DFT results

| compound | symmetry | system | theory | computed band gap [eV] |
|---|---|---|---|---|
| CaY2Ru | - | (110) film, about 10 Å thick (on the ordered crystal's own axes) | HSE06 | 0.00 |
| CFN | #44 | at 1 GPa | HSE06+D3 | 7.51 |
| (Cu0.625Au0.375)2O | #224 | random mixed crystal | HSE06 | 1.57 |
| BaPt3 | R-3m | - | vdW-DF-cx | 0.00 |
| PtIn6Bi2 | #189 | - | r²SCAN+rVV10 | 0.00 |
| Hf2AlC | #166 | - | r²SCAN | 0.00 |
| C6H6AgNO2 | P21/c | - | r²SCAN+rVV10 | 3.27 |
| SrGa2SiO6 | #15 | - | HSE06 | 4.83 |
| Lu2Y2FeCo3C4 | P-4m2 | - | r²SCAN | 0.00 |
| CaPb2O3 | Pnma | - | DD-r²SCANH with spin-orbit coupling | 3.00 |
| C16H17BrN2O4 | #2 | - | HSE06 | 3.31 |
| Ga3In2As4Sb | Imm2 | - | HSE06 | 0.33 |
| RbKF6 | C2/m | - | HSE06 | 2.77 |
| Ca2PtGe3 | #8 | - | r²SCAN | 0.00 |
| calcium carbonate | #194 | - | DD-r²SCANH | 8.03 |
| CdBeS2 | #122 | - | HSE06 | 3.52 |